According to r2SCAN, MnHf2Si2 (space group C2/m, No. 12) has a unit cell volume (Z = 4) of 322.6 Å³ and a volume per atom of 16.13 Å³.
At the r2SCAN level, SnCuBaSb (space group Cmcm, No. 63) shows a unit cell volume (Z = 4) of 440.7 Å³ and a volume per atom of 27.54 Å³.
At the MS1 level, PdOsHf2P2 (space group P-4m2, No. 115) shows a unit cell volume of 105.9 Å³ and a number of formula units Z of 1.
At the PBEsol level, TiNiB (space group Cmcm) shows a unit cell volume of 122.9 Å³, a number of atoms in the cell of 12 and a volume per atom of 10.24 Å³.
At the MACE-MPA-0+D3(BJ) (machine-learned potential) level, CoAgS2 (space group R-3m, No. 166) shows a unit cell volume (hexagonal axes, 12 atoms) of 193.9 Å³.
At the MACE-MPA-0 (machine-learned potential) level, GaTi4C2Se (space group P-6m2, No. 187) shows a unit cell volume (8 atoms) of 108.9 Å³ and a volume per atom of 13.61 Å³.
According to PBEsol, AgBiNb2O6 (space group Pmm2) has a unit cell volume of 124.5 Å³ and a number of formula units Z of 1.
At the r2SCAN level, InAlTe2 (space group I4/mcm) shows a unit cell volume of 500.8 Å³, a number of atoms in the cell of 16 and a volume per atom of 31.30 Å³.
According to r2SCAN, IrRbCs2H6 (space group Fm-3m, No. 225) has a unit cell volume of 715.7 Å³ and a number of formula units Z of 4.
According to PBEsol, TlMoTaHf (space group I4/mmm, No. 139) has a unit cell volume (Z = 4) of 325.4 Å³.
According to PET-OMAD-S (machine-learned potential), MgO (space group P4_2/mnm, No. 136) has a unit cell volume of 99.70 Å³, a number of formula units Z of 4 and a volume per atom of 12.46 Å³.
According to PBEsol, Al2FeLaO6 (space group I-42m, No. 121) (remark: not the ground state) has a unit cell volume (Z = 2) of 199.6 Å³ and a volume per atom of 9.981 Å³.
At the r2SCAN level, PbRh2Zr2 (space group P4/mbm, No. 127) shows a unit cell volume of 191.2 Å³, a number of atoms in the cell of 10 and a volume per atom of 19.12 Å³.
According to PBE, Tl2ZnLa2Li (space group P-6m2, No. 187) has a unit cell volume of 160.7 Å³ and a number of formula units Z of 1.
According to PBE, alpha-NaS has a unit cell volume of 274.3 Å³ and a number of atoms in the cell of 12.
According to r2SCAN+rVV10, AlGa2AsSe3 (space group Cm, No. 8) has a unit cell volume of 337.5 Å³ and a number of atoms in the cell of 14.
According to r2SCAN+rVV10, AuBiBr6 (space group C2/c, No. 15) has a unit cell volume of 992.0 Å³, a number of formula units Z of 4 and a volume per atom of 31.00 Å³.
According to GFN1-xTB (tight binding), ordered Ga0.5Al0.5P (space group P3m1, No. 156) has a unit cell volume (4 atoms) of 87.70 Å³.
According to PET-OMat-S+D3(BJ) (machine-learned potential), Sn3Ti2S4Se6 (space group Cm, No. 8) has a unit cell volume (Z = 2) of 679.7 Å³ and a volume per atom of 22.66 Å³.
According to vdW-DF, CsI3 (space group I4/mmm) has a unit cell volume (Z = 2) of 385.7 Å³.
At the PBEsol level, Sb2Se3 (space group Fdd2, No. 43) shows a unit cell volume of 1115 Å³ and a number of formula units Z of 8.
According to r2SCAN+D3(BJ), C2H10N2OTe3W (space group P2_1/c, No. 14) has a unit cell volume of 1078 Å³ and a number of formula units Z of 4.
According to r2SCAN+D3(BJ), AgSO3 (space group C2/m, No. 12) has a unit cell volume (Z = 4) of 307.3 Å³ and a volume per atom of 15.37 Å³.
According to PBEsol, AuPd3 (space group I4/mmm, No. 139) has a unit cell volume of 121.1 Å³ and a number of formula units Z of 2.